{"compound": "CdSc2SnO6", "space_group": "P-6m2, #187", "method": "r2SCAN", "unit cell volume [Å³]": 133.0, "number of atoms in the cell": 10}
{"compound": "Sr2Pd2Cu", "space_group": "C2/c, #15", "method": "r2SCAN", "unit cell volume (Z = 4) [Å³]": 462.6}
{"compound": "YH2BO4", "space_group": "Fdd2, #43", "method": "HSE06", "unit cell volume (Z = 8) [Å³]": 533.8, "volume per atom [Å³]": 8.340}
{"compound": "anti-rutile Ti2N", "method": "r2SCAN", "unit cell volume [Å³]": 73.62, "number of formula units Z": 2}
{"compound": "La2ZnSe", "space_group": "Cmcm, #63", "method": "r2SCAN+rVV10", "unit cell volume [Å³]": 451.8, "number of atoms in the cell": 16}
{"compound": "CoNiGeS4", "space_group": "Cm, #8", "method": "MACE-MPA-0 (machine-learned potential)", "unit cell volume [Å³]": 242.1, "number of atoms in the cell": 14}
{"compound": "Ru2Pt3", "space_group": "R-3m", "method": "r2SCAN+SOC", "unit cell volume (hexagonal axes) [Å³]": 219.0, "number of atoms in the cell": 15}
{"compound": "TaRh", "space_group": "Cmmm, #65", "method": "r2SCAN", "unit cell volume [Å³]": 126.3, "number of formula units Z": 4}
{"compound": "Cu2ZnSnS4", "space_group": "Pm", "method": "PBEsol", "unit cell volume (Z = 1) [Å³]": 156.4}
{"compound": "PbHg3Te4", "space_group": "P-43m", "method": "r2SCAN50", "unit cell volume (Z = 1) [Å³]": 297.6}
{"compound": "PbSb2Te4", "space_group": "I-4m2, #119", "method": "PBEsol", "unit cell volume [Å³]": 469.8, "number of atoms in the cell": 14}
{"compound": "BaCuAlSi2", "space_group": "I-4m2", "method": "r2SCAN", "unit cell volume (Z = 2) [Å³]": 198.4, "volume per atom [Å³]": 19.84}
{"compound": "Y3Pt4Ge2", "space_group": "C2/m, #12", "method": "r2SCAN", "unit cell volume [Å³]": 356.4, "number of atoms in the cell": 18}
{"compound": "BaMgAu2", "space_group": "R-3m", "method": "MACE-MPA-0 (machine-learned potential)", "unit cell volume (hexagonal axes) [Å³]": 330.9, "number of atoms in the cell": 12}
{"compound": "Mn2V3O8", "space_group": "P6_3mc, #186", "method": "PBE+U", "unit cell volume [Å³]": 303.7, "number of formula units Z": 2}
{"compound": "LiNbO3-type LiTaO3", "method": "PBE", "unit cell volume (hexagonal axes) [Å³]": 327.6, "number of atoms in the cell": 30}
{"compound": "Hf2B", "space_group": "R3m, #160", "method": "SevenNet-l3i5 (machine-learned potential)", "unit cell volume (hexagonal axes) [Å³]": 294.7, "number of atoms in the cell": 18}
{"compound": "Nb3Mo2Cu", "space_group": "P4/mmm, #123", "method": "PET-OMat-S (machine-learned potential)", "unit cell volume (6 atoms) [Å³]": 98.73}
{"compound": "ZrPo", "space_group": "P63/mmc", "method": "LDA", "unit cell volume [Å³]": 99.99, "number of atoms in the cell": 4, "volume per atom [Å³]": 25.00}
{"compound": "CsLiCd3Te4", "space_group": "Cm, #8", "method": "r2SCAN", "unit cell volume [Å³]": 625.0, "number of atoms in the cell": 18, "volume per atom [Å³]": 34.72}
{"compound": "Al7P4Sb2As", "space_group": "P1", "method": "SevenNet-l3i5 (machine-learned potential)", "unit cell volume [Å³]": 331.4, "number of formula units Z": 1, "volume per atom [Å³]": 23.67}
{"compound": "Sc2Pt3AuSi4", "space_group": "P-4m2, #115", "method": "r2SCAN", "unit cell volume (10 atoms) [Å³]": 166.3, "volume per atom [Å³]": 16.63}
{"compound": "CsSb2F7", "space_group": "C2/m, #12", "method": "r2SCAN", "unit cell volume (20 atoms) [Å³]": 386.4}
{"compound": "MgPtNiIn", "space_group": "F-43m, #216", "method": "r2SCAN", "unit cell volume (Z = 4) [Å³]": 250.2}